DFT results

[TM] AgIrS2 (P-3m1): effective mass of electrons = 0.26 m_0
[DFT (r2SCAN)] Sr2Pd3O8 (C2/m): vibrational Helmholtz energy A_vib at 50 K = 66 meV per atom, vibrational Helmholtz energy A_vib at 100 K = 65 meV per atom, vibrational Helmholtz energy A_vib at 200 K = 56 meV per atom, vibrational Helmholtz energy A_vib at 298 K = 40 meV per atom, vibrational Helmholtz energy A_vib at 600 K = -45 meV per atom, vibrational Helmholtz energy A_vib at 1000 K = -214 meV per atom
[DFT (r2SCAN)] Y6As2PSe3 (C2/m): ω_p = 4.00 eV, root mean square (RMS) electron velocity on the Fermi surface = 6.66 ×10⁵ m/s, ρλ = 21.4 ×10⁻¹⁶ Ω m², plasma frequency along the direction where it is lowest = 3.50 eV, maximum Drude plasma frequency = 4.26 eV, product of bulk resistivity and mean free path (ρ_0λ) along the optimal axis = 19.3 ×10⁻¹⁶ Ω m²
[DFT (r2SCAN)] LiMgBeH5 (C2/c): distance to the convex hull = 16 meV per atom, crystal binding energy relative to isolated atoms = 2.60 eV per atom, ρ = 1.04 g/cm³
[DFT (r2SCAN)] CaCeReH6 (F-43m): mean Bader atomic volume of calcium = 13.1 Å^3, mean Bader atomic volume of cerium = 19.9 Å^3, mean Bader atomic volume of rhenium = 18.3 Å^3, mean Bader atomic volume of hydrogen = 8.0 Å^3
[DFT (r2SCAN)] MgZrIrCu (F-43m) (remark: metallic, and in good metals electrons carry most of the heat): Pugh's ductility index (B/G) = 3.12, longitudinal speed of sound = 4.69 km/s, shear wave velocity = 2.22 km/s, mean sound speed = 2.50 km/s, Debye temperature θ_D = 294 K, minimal lattice thermal conductivity (k_min) = 0.79 W/(m·K)
[DFT (r2SCAN)] RbOsO4F (C2/m): electric field gradient V_zz at Rb = -2.98 ×10²¹ V/m², quadrupole asymmetry parameter for rubidium = 0.73, magnitude of the Rb quadrupole coupling constant = 9.62 MHz, highest nuclear quadrupole resonance frequency of rubidium = 5.23 MHz, electric field gradient V_zz at F = 11.5 ×10²¹ V/m², quadrupole asymmetry parameter for fluorine = 0.06
[r2SCAN shifted to the HSE06 gap] Sr2H3Br (P-3m1): direct-transition absorption onset at α = 1 × 10⁴ cm⁻¹ = 3.57 eV, calculated optical absorption onset relative to E_g = 0.54 eV, direct-transition absorption onset at α = 10 × 10⁴ cm⁻¹ = 3.89 eV, direct-transition absorption coefficient α(589 nm) = 0.00 per μm, ideal solar cell efficiency for a 0.5 μm thick absorber with direct absorption only = 1.8 %
[r2SCAN with HSE06 band edges] sinoite (Si2ON2), Si self-interstitial (Si(i)): zero-phonon line energy E_ZPL for capture of a hole by the defect with charge 0 = 3.90 eV, Franck-Condon shift d_FC for capture of a hole by a center of charge 0 = 1.55 eV, ⟨ħω⟩ (h⁺ capture, initial q = 0) = 58 meV, lower bound to the Huang-Rhys S factor for hole capture at a centre in charge state 0 = 26.8, classical activation barrier to radiationless hole capture at a centre of charge 0 = 0.88 eV, emission maximum assuming radiative hole capture by a center of charge 0 = 2.34 eV
[DFT (r2SCAN)] Ti2GaN (P6_3/mmc): formation enthalpy = -1.33 eV per atom
[DFT (r2SCAN)] Y3Sc (Imm2): Re(ε) at 633 nm = -0.03, imaginary part of the dielectric function at 633 nm = 20
[M06-2X] CsGeP (P3m1): calculated E_g = 2.69 eV
[DFT (r2SCAN)] Nb2RhZn (P4/mmm): Nb 4d projected DOS at the Fermi level (states/eV per Nb atom) = 0.88, Rh 4d projected DOS at the Fermi level (states/eV per Rh atom) = 0.68, Zn 3d projected DOS at the Fermi level (states/eV per Zn atom) = 0.024
[DFT (r2SCAN)] Ag5Ga2Sn2 (P-1): Re(ε) at 633 nm = -17, imaginary part of the dielectric function at 633 nm = 28
[DFT (r2SCAN)] Sc2NiGe6 (Cmmm), elements: metals: lowest energy change on exchanging the positions of two dissimilar atoms = 2.22 eV
[DFT (r2SCAN)] a-Al2O3 with a largely disordered CrY overlayer (remark: a learned potential made the glass): work function of the separated electrode = 2.840 eV, work of adhesion W_ad for rigid separation = 4.410 J m-2
[DFT (r2SCAN)] orthorhombic BaPbO3: distance to the convex hull = 0.0 meV per atom, crystal binding energy relative to isolated atoms = 4.59 eV per atom, ρ = 8.26 g/cm³, ΔH_f (incl. SOC) = -1.864 eV per atom; vs experiment: BaPbO3 (perovskite, Pm-3m): density 8.3 g/cm³
[r2SCAN with HSE06 band edges] rhombohedral LaGaO3 (R-3c), interstitial O, in the growth that favours it most (remark: further charges may be stable): ΔE_f(q = 0) with the Fermi energy at the VBM = 3.03 eV, ΔE_f(q = -1) with the Fermi energy at the VBM = 6.15 eV, ΔE_f(q = -2) with the Fermi energy at the VBM = 8.91 eV
[r2SCAN+U] Sr2CuO2(CO3) (I4/m): distance to the convex hull = 19 meV per atom, ρ = 4.81 g/cm³
[r2SCAN+U] NaCu2O2 (Pnma): distance to the convex hull = 0.0 meV per atom, ρ = 5.12 g/cm³
[DFT (r2SCAN)] V5Pt4Ga (P4/mmm): electron occupation of the 3d subshell per vanadium atom = 3.9, occupied V 3d band centre relative to E_F = -1.80 eV, electron occupation of the 5d subshell per platinum atom = 8.8, occupied Pt 5d band centre relative to E_F = -4.31 eV, electron occupation of the 4s subshell per gallium atom = 1.1, occupied Ga 4s band centre relative to E_F = -7.15 eV
[MACE-MPA-0 (machine-learned potential)] BaAu2 (P6/mmm), on the lattice of BaGe2: VRH shear modulus G = 8.77 GPa, Hill Young's modulus E_H = 24.96 GPa, stiffness matrix element C11 = 105.7 GPa, stiffness matrix element C12 = 101.2 GPa, stiffness matrix element C13 = 26.36 GPa, stiffness matrix element C33 = 50.75 GPa
[r2SCAN+rVV10] C14H10ClNO2 (Cc): splitting of the top two valence bands = 0.00 eV
[hybrid DFT (HSE06)] BiAuTe2 (R-3m): calculated E_g = 1.33 eV